First-principles data

compound  symmetry  method  result
GeSi4C4Sn  Imm2  DFT (PBEsol)  volume of the conventional unit cell 260.6 Å³; number of formula units Z 2; volume per atom 13.03 Å³
ordered AgGaTe0.5Se1.5  Fmm2  N12  volume of the unit cell 829.1 Å³; number of atoms in the cell 32; volume per atom 25.91 Å³
BiScHf2O8  P2  r2SCAN meta-GGA  volume of the conventional unit cell (12 atoms) 148.9 Å³
Ag2CdSiTe4  I-42m  MACE-MPA-0 (machine-learned potential)  unit-cell volume (Z = 2) 522.8 Å³
ordered Sn0.4Si0.6  Cm  HSE06 hybrid DFT  cell volume V 504.5 Å³; number of atoms in the cell 20; volume per atom 25.23 Å³
pyrochlore ytterbium titanate  -  vdW-DF3-opt2  cell volume 1015 Å³; number of formula units Z 8; volume per atom 11.53 Å³
ordered AlSb0.5P0.5  R3m  DFT (PBEsol)  volume of the unit cell (hexagonal axes) 294.7 Å³; number of atoms in the cell 12
Hf2NbSn  Cmcm  r2SCAN meta-GGA  unit-cell volume (Z = 4) 327.7 Å³
Li5Zr3Se8  R-3m  r2SCAN+rVV10  cell volume V (hexagonal axes, Z = 3) 964.8 Å³
TaZn3  P4/mmm  HSE06 hybrid DFT  volume of the conventional unit cell 60.77 Å³; number of formula units Z 1
TaW4Ru  P-3m1  LAK  unit cell volume 98.70 Å³; number of atoms in the cell 6; volume per atom 16.45 Å³
BaAu4Sb2  R-3m  PET-MAD-S 1.6 (machine-learned potential)  unit cell volume (hexagonal axes, Z = 3) 522.4 Å³